Calculated properties

Compound & Symmetry & Theory & Result \\
\hline
La$_{2}$Cu$_{2}$O$_{5}$ & C2/m & MACE-MPA-0 (machine-learned potential) & unit-cell volume (Z = 2) 258.0 Å³ \\
Cs$_{6}$AgAuO$_{2}$ & P$\bar{6}$m2 & hybrid DFT (HSE06) & unit-cell volume 423.8 Å³; number of atoms in the cell 10 \\
Sc2AgGa3 & P3m1 & hybrid DFT (HSE06) & unit-cell volume 111.2 Å³; number of atoms in the cell 6; volume per atom 18.53 Å³ \\
RbAlSe2 & C2/c & hybrid DFT (HSE06) & unit-cell volume 524.6 Å³; number of atoms in the cell 16 \\
MgZrNi$_{2}$Bi$_{2}$ & I$\bar{4}$2d & DFT (r2SCAN) & unit-cell volume 480.7 Å³; number of atoms in the cell 24; volume per atom 20.03 Å³ \\
rhombohedral lanthanum gallium oxide & - & DFT (PBE) & unit-cell volume (hexagonal axes) 365.7 Å³; number of atoms in the cell 30; volume per atom 12.19 Å³ \\
Pt$_{4}$Mg$_{5}$Ga & C2/m & DFT (r2SCAN) & unit-cell volume 359.8 Å³; number of atoms in the cell 20 \\
B$_{37}$N$_{35}$ & Pm & r2SCANh & unit-cell volume (Z = 1) 675.4 Å³ \\
InCrCl$_{6}$ & C2 & r2SCAN+rVV10 & unit-cell volume 388.6 Å³; number of atoms in the cell 16 \\
CrMoNi6 & Pmm2 & PET-OMat-S (machine-learned potential) & unit-cell volume 91.18 Å³; number of atoms in the cell 8; volume per atom 11.40 Å³ \\
gadolinium orthovanadate (GdVO$_{4}$) & I4$_{1}$/amd & r2SCAN+D4 & unit-cell volume (Z = 4) 327.6 Å³ \\
stannite Cu$_{2}$HgSiTe$_{4}$ & I$\bar{4}$2m & r2SCAN+rVV10 & unit-cell volume (Z = 2) 440.6 Å³; volume per atom 27.54 Å³ \\